Computed values

formula; space group; system; theory; remark; result
orthorhombic Ca3MgTe4 (calcium magnesium telluride); Cmmm; -; r²SCAN+rVV10; -; ΔHf -1.7 eV per atom
tetragonal intermetallic RhPd12Au3; P4/mmm; -; r²SCAN; -; "distance between nearest palladium atoms 2.74 Å; shortest Rh–Pd bond length 2.74 Å; shortest Pd–Au bond length 2.79 Å"
tetragonal intermetallic Sc3RhGa12; P4/mmm; -; r²SCAN; -; ΔHf -0.4 eV per atom
YNbGe; I4/mmm; -; r²SCAN; -; "Y 4d electron count per atom (filled states) 2.1; occupied Y 4d band center relative to the Fermi level -1.77 eV; Nb 4d electron count per atom (filled states) 4.2; occupied Nb 4d band center relative to the Fermi level -1.84 eV; Ge 4s electron count per atom (filled states) 1.3; occupied Ge 4s band center relative to the Fermi level -8.69 eV"
monoclinic intermetallic Ca3Pd3Sn8; C2/m; -; r²SCAN; -; density of states at the Fermi level with spin-orbit coupling 0.42 per eV per atom
XeF3; P21/c; -; r²SCAN+rVV10; -; "distance to the convex hull 3 meV atom⁻¹; cohesion energy 1.40 eV per atom; density 4.42 g/cm³; formation energy E_f calculated with spin–orbit coupling (SOC) -0.755 eV per atom"
orthorhombic intermetallic BaSrSn; Pnma; -; r²SCAN; -; "me*[010] 0.091 mₑ; electron mass parallel to the c-axis 0.53 mₑ; electron effective mass along the a axis 0.56 mₑ"
Rb2LiBi; Cmcm; -; HSE06; -; calculated energy gap 0.8 eV
hexagonal intermetallic YbHgSn; P6_3mc; conduction electrons; r²SCAN with spin–orbit coupling; The undoped crystal's own electrons and holes change the coefficient by 10 μV/K or more up to 10²¹ per cm³ at 300 K, up to 10²¹ at 600 K and up to 10²¹ at 900 K, and the second set's often at heavier doping and lower temperature too. Those values hang on the overlap, and on giving electrons and holes the same relaxation time. r2SCAN can close a real gap; "Seebeck coefficient at 900 K and a carrier concentration of 1e+18 cm⁻³ -75 uV/K; Seebeck coefficient at 900 K and a carrier concentration of 1e+19 cm⁻³ -75 uV/K; Seebeck coefficient at 900 K and a carrier concentration of 1e+20 cm⁻³ -75 uV/K; Seebeck coefficient at 900 K and a carrier concentration of 1e+21 cm⁻³ -68 uV/K"
P6_322 BaAl2O4(0001)/Cmcm KCuO2(010) stack; -; -; r²SCAN+rVV10; -; "interface separation energy 1.47 J/m2; d_min (film–substrate) 1.89 Å; interface dipole (ID) 3.67 eV"
hexagonal intermetallic Ni8CuAu3; P-6m2; pressurized to 6 GPa; EAM (force field); -; atomic volume 12 Å³ per atom
Cs3LaAc2O6; C2/m; -; r²SCAN; -; "avg. Bader charge (Cs) 0.79 e; avg. Bader charge (La) 2.06 e; avg. Bader charge (Ac) 2.18 e; avg. Bader charge (O) -1.46 e"
P4_2/nmc ZrO2(101) contacted by P-3m1 Sb2Te(0001); -; -; r²SCAN+rVV10 with HSE06 band edges; this method failed a lab check: a barrier's change between two metals on one substrate; "n-type Schottky barrier height 1.59 eV; p-type Schottky barrier height 4.10 eV"
Cu5AgAu4; P4/mmm; -; r²SCAN; -; ρλ figure of merit along the worst transport axis 9.85 ×10⁻¹⁶ Ω m²
AgAu12Al6; R-3; -; r²SCAN; -; "C_abs/V of a small sphere in water (400–700 nm) 17 μm²/μm³; C_abs/V of a small sphere in water (700–1350 nm) 2.9 μm²/μm³"
orthorhombic C3H8ON2; P2_12_12; -; r²SCAN+rVV10 shifted to the HSE06 gap; -; "long-wavelength refractive index 1.58; optical dielectric constant 2.48; index of refraction at 589 nm 1.59; birefringence Δn at long wavelengths 0.060; refractive-index anisotropy at 589 nm 0.060; Vd 55"